{"compound": "Co2NiAl2", "space_group": "R3m", "method": "AM05", "computed Eg [eV]": 0.00}
{"compound": "CdCl2-type nickel iodide", "method": "HSE06", "computed Eg [eV]": 2.37, "experimental value": "band gap 1.7 eV (charge-transfer gap)"}
{"compound": "BaAl2GeSi", "space_group": "P3m1", "method": "r2SCAN", "computed Eg [eV]": 0.00}
{"compound": "CuGaBr4", "space_group": "P-42c", "method": "HSE06", "computed Eg [eV]": 3.31}
{"compound": "Cs4SrNp3O12", "space_group": "Im-3m", "method": "HSE06", "computed Eg [eV]": 3.27}
{"compound": "BiY2FeO6", "space_group": "R3", "method": "PBEsol+SOC", "remark": "not the ground state", "computed Eg [eV]": 0.48}
{"compound": "C4H4N6", "space_group": "Fdd2", "method": "HSE06", "computed Eg [eV]": 5.63}
{"compound": "Ti2FePt", "space_group": "P4/mmm", "system": "(110) face, 4.0 Å film", "method": "HSE06", "computed Eg [eV]": 0.00}
{"compound": "BaAg2SiTe4", "space_group": "I-42m", "method": "HSE06", "computed Eg [eV]": 0.61}
{"compound": "Mn6NiBi2", "space_group": "P-62m", "system": "-2% biaxial strain in the (10-10) plane", "method": "HSE03", "computed Eg [eV]": 0.00}
{"compound": "orthorhombic barium disilicide", "space_group": "Pnma", "system": "-1.5% biaxial strain in the (010) plane", "method": "HSE06", "computed Eg [eV]": 1.32, "experimental value": "unstrained BaSi2 (orthorhombic BaSi2 type, Pnma): band gap 1.3 eV (300 K, indirect)"}
{"compound": "SrGe2Cl6", "space_group": "C2/m", "method": "DD-RSH-CAM", "computed Eg [eV]": 4.81}
{"compound": "Ru10SiGe", "space_group": "C2/m", "method": "HSEsol", "computed Eg [eV]": 0.00}
{"compound": "Li4NiPdO6", "space_group": "C2", "method": "HSE06", "computed Eg [eV]": 2.72}
{"compound": "V7S13", "space_group": "P-3", "method": "r2SCAN", "computed Eg [eV]": 0.00}
{"compound": "Na2ZnSiTe4", "space_group": "I-4", "method": "DSH", "computed Eg [eV]": 2.80}